1. BaYPd2As2(01-12) (No. 164), Pd termination above As: r2SCAN meta-GGA average surface stress (f_xx + f_yy)/2 (positive in tension) 0.7 N/m
2. Cu2VSeS3 (Cm): OFR2 near-Fermi-level density of states (DOS, window half-width ≈ 0.2 eV) 0.718 states/eV per atom
3. Ti6CN2 (P42/mnm): r2SCAN meta-GGA plasma frequency 3.4 eV, rms Fermi velocity 0.33 ×10⁶ m/s, Allen–Dynes logarithmically averaged phonon energy 33 meV, coupling-weighted RMS phonon energy 41 meV, λ⟨ω²⟩ 540 meV², phonon energy at which the cumulative electron-phonon coupling λ(ω) reaches half its total 31 meV
4. diyttrium carbide electride: r2SCAN meta-GGA mass density 4.53 g/cm³, E_coh 5.71 eV per atom, density of states at the Fermi level 0.413 per eV per atom
5. HfRuTe (No. 216): HSE06 hybrid DFT calculated E_g 0.8 eV
6. amorphous In62Sn24W14 oxide: r2SCAN with HSE06's shift (remark: a learned potential made the glass) calculated E_Tauc 3.028 eV, n at 633 nm 2.114
7. In3Al2B3P8 (No. 16), biaxially strained by +1% in the (010) plane: r2SCAN meta-GGA cell volume per atom 19 A^3/atom
8. MnCoNi2 (No. 47), biaxially strained by -0.75% in the (001) plane: DFT (PBEsol) net magnetic moment μ 0.0 μB/atom